crystal; space group; system; method; remark; mean electron mass [m_e]
Ag2AuAsS4; I-4, #82; -; r²SCAN; -; 0.09
CsBe4As3; P4/mmm, #123; +3% axial strain in the [001] direction; GLLB-SC; -; 0.39
Ca3In2As4; C2/c, #15; -; r2SCAN+rVV10; -; 0.52
Ba9Ca3La4Fe8O30; P1; -; r2SCAN+U; -; 18.00
SrCaBiI; R-3m, #166; -; r2SCAN+rVV10; -; 1.10
Rb2SiH6; Fm-3m, #225; under biaxial strain of -3% in the (111) plane, other dimensions fixed; HSE; -; 0.43
InAlO3; R3m, #160; -; DFT-LDA; -; 0.27
BNT; C2/m, #12; -; GGA-PBEsol; -; 1.51
Hg3VO2F6; C2/m, #12; -; r2SCAN+U+rVV10; -; 0.51
In2NbVO8; I-4, #82; -; GGA-PBEsol; -; 1.43
Pb4ZnS3Se2; I4mm, #107; -; optB88-vdW; -; 0.22
NaYGeCl6; P-31c, #163; -; r2SCAN+rVV10; -; 5.10
CdSnSiO5; C2/c; -; GGA-PBEsol; -; 0.31
ordered SnS0.25Se0.5Te0.25; R3m, #160; -; HSE; doubtful: the cells may differ in a second way, such as a distortion that only some of them made, so their differences needn't come from the stated change; 0.19
calcium zinc oxysulfide; P63mc, #186; -; HSE06 with spin-orbit coupling where it matters, over all directions; -; 0.29
ZnPdScO4; C2/c, #15; -; r²SCAN; -; 0.68